cubic Sc$_4$RhIn$_{12}$ (space group No. 229) | DFT (r2SCAN) | energy above hull 76 meV/atom | cohesive energy 3.33 eV/atom | states at Fermi level 0.34 per eV per atom | unenhanced Sommerfeld coefficient 13.6 mJ/(mol K²) | density 7.19 g/cm³
tetragonal La$_5$As$_4$Br (space group No. 87) | r2SCAN+rVV10 | energy above hull 6 meV/atom | cohesive energy 5.35 eV/atom | states at Fermi level 0.35 per eV per atom | unenhanced Sommerfeld coefficient 8.2 mJ/(mol K²) | density 6.11 g/cm³